First-principles data

bonattite (CuSO4·3H2O); DFT (r2SCAN); cell volume 528.0 Å³; number of formula units Z 4
ordered LiSrBr0.5Cl2.5 (space group P1); r2SCAN+rVV10; conventional cell volume (10 atoms) 246.7 Å³
CaAu6Sn2 (space group P4/mmm); DFT (r2SCAN); unit cell volume (9 atoms) 194.4 Å³
Rb2TlNi2F7 (space group I4/mmm); r2SCAN+U; unit cell volume (Z = 2) 366.7 Å³
Sc4ZrN2 (space group P6_3/mmc); DFT (r2SCAN); unit cell volume (28 atoms) 471.8 Å³
Ga2Ti4N3 (space group P-3m1); DFT (r2SCAN); volume of the conventional unit cell (9 atoms) 107.2 Å³
CsAs4O6I (space group P6/mmm); optB86b-vdW; volume of the unit cell 238.1 Å³; number of formula units Z 1; volume per atom 19.84 Å³
Sr2Pd3ZnGe4 (space group P-4m2); optB88-vdW; cell volume 204.5 Å³; number of formula units Z 1
ScSe (space group P63/mmc); DFT (r2SCAN); conventional cell volume (4 atoms) 82.60 Å³
LaNb2Ru3 (space group P4/mmm); hybrid DFT (HSE06); volume of the conventional unit cell (Z = 1) 106.8 Å³
Bi2WSiO8 (space group I-4); DFT (r2SCAN); unit-cell volume (Z = 2) 302.2 Å³
AgCu (space group P4/mmm); DFT-LDA; conventional cell volume 27.13 Å³; number of atoms in the cell 2
In2Sb2SeSTe4 (space group Imm2); DFT (PBEsol); unit-cell volume 555.1 Å³; number of formula units Z 2
Y3Ru2Al (space group P4/mmm); DFT (PBEsol); cell volume V (6 atoms) 121.8 Å³; volume per atom 20.30 Å³
ScCo2CSi (space group Fmm2); MACE-MPA-0 (machine-learned potential); unit cell volume (Z = 4) 225.4 Å³
Hf2Ni2Al (space group P4/mbm); DFT (PBE); unit cell volume 160.9 Å³; number of atoms in the cell 10